Computed values

Within PBEsol+DMFT, Hf2RhHg3 (P4mm, no. 99) is found to have a largest lasting moment of a d shell in the paramagnet of 0.059 μB, a largest instantaneous moment of a d shell of 1.181 μB and a mass enhancement of the quasiparticles of 1.018.
zinc-blende TiC (F-43m, no. 216) was studied in PBEsol+DMFT, where its largest lasting moment of a d shell in the paramagnet equals 0.040 μB and its largest instantaneous moment of a d shell equals 1.472 μB.
Within PBEsol+DMFT, MnFe3Pd3Ni (Pmm2, no. 25) (+1.6% biaxial strain in the (001) plane) is found to have a largest lasting moment of a d shell in the paramagnet of 3.818 μB and a largest instantaneous moment of a d shell of 3.927 μB.
The (110) surface of Fe4ZnGa (C2/m, no. 12) (7.0 Å film) was studied in PBEsol+DMFT, where its largest lasting moment of a d shell in the paramagnet equals 1.983 μB and its largest instantaneous moment of a d shell equals 2.445 μB.
Within PBEsol+DMFT, tetragonal TaRu (-0.75% uniaxial strain along [001]) is found to have a largest lasting moment of a d shell in the paramagnet of 0.120 μB, a largest instantaneous moment of a d shell of 1.502 μB and a mass enhancement of the quasiparticles of 1.081.
MgFePd6 (Fmm2, no. 42) was studied in PBEsol+DMFT, where its largest lasting moment of a d shell in the paramagnet equals 3.061 μB and its largest instantaneous moment of a d shell equals 3.161 μB.
The (0001) surface of D019 TiCo3 (P63/mmc) (8.2 Å film) was studied in PBEsol+DMFT, where its largest lasting moment of a d shell in the paramagnet equals 0.587 μB, its largest instantaneous moment of a d shell equals 1.627 μB and its mass enhancement of the quasiparticles equals 1.803.
delafossite PdCoO2 (+2.4% shear strain between [11-20] and [0001]) was studied in PBEsol+DMFT, where its largest lasting moment of a d shell in the paramagnet equals 0.064 μB, its largest instantaneous moment of a d shell equals 1.033 μB and its mass enhancement of the quasiparticles equals 1.222.
Within PBEsol+DMFT, CoNiMn2 (P-6m2) (on the lattice of CoNiPt2) is found to have a largest lasting moment of a d shell in the paramagnet of 3.606 μB and a largest instantaneous moment of a d shell of 3.749 μB.
LiRh (P-6m2) was studied in PBEsol+DMFT, where its largest lasting moment of a d shell in the paramagnet equals 0.180 μB, its largest instantaneous moment of a d shell equals 1.210 μB and its mass enhancement of the quasiparticles equals 1.319.
Within PBEsol+DMFT, AgFeSnSe4 (Imma, no. 74) (+1% biaxial strain in the (001) plane) is found to have a largest lasting moment of a d shell in the paramagnet of 1.010 μB, a largest instantaneous moment of a d shell of 1.795 μB and a mass enhancement of the quasiparticles of 1.985.
Within PBEsol+DMFT, Hf2Mn3Fe (R-3m, no. 166) (-1% uniaxial strain along [0001]) is found to have a largest lasting moment of a d shell in the paramagnet of 0.811 μB, a largest instantaneous moment of a d shell of 2.171 μB and a mass enhancement of the quasiparticles of 1.840.